First-principles data

LDA predicts that MgLaNO (space group No. 123) has a frequency of the lowest Γ-point optical mode (negative values denote imaginary frequencies) of -245.1 cm⁻¹.
GGA-PBEsol gives Pd4AuNiSn4 (space group No. 6) a frequency of the lowest Γ-point optical mode (negative values denote imaginary frequencies) of 39.72 cm⁻¹.
PET-MAD-S 1.6 (machine-learned potential) predicts that CuInSn (space group No. 166) has a frequency of the lowest Γ-point optical mode (negative values denote imaginary frequencies) of 55.53 cm⁻¹.
PET-MAD-S 1.6 (machine-learned potential) predicts that Ti5In3 (space group No. 65) has a frequency of the lowest Γ-point optical mode (negative values denote imaginary frequencies) of 95.57 cm⁻¹.
GGA-PBEsol predicts that ordered Sc0.4In0.2Al0.4N (space group No. 12) (ε_biax = +1% in the (001) plane) has a frequency of the lowest Γ-point optical mode (negative values denote imaginary frequencies) of 137.4 cm⁻¹, a ⟨ε_∞⟩ of 7.922 and a n_avg (long-wavelength limit, mean over directions) of 2.814.
HSE predicts that NaLi2Sb (space group No. 160) has a frequency of the lowest Γ-point optical mode (negative values denote imaginary frequencies) of 93.69 cm⁻¹.
GGA-PBEsol gives ordered Ga0.2Al0.8Sb0.2As0.8 (space group No. 44) (pressure: 6 GPa) a frequency of the lowest Γ-point optical mode (negative values denote imaginary frequencies) of 47.28 cm⁻¹.
GGA-PBEsol gives t-lanthanum orthovanadate a frequency of the lowest Γ-point optical mode (negative values denote imaginary frequencies) of 80.50 cm⁻¹, an average κ_L at room temperature of 7.859 W/(m K), a κ_lat ⊥ c at room temperature of 7.057 W/(m K), a lattice thermal conductivity κ_L along c at room temperature of 9.461 W/(m K) and a mean phonon thermal conductivity κ_ph at room temperature, excluding phonon-isotope scattering of 7.864 W/(m K).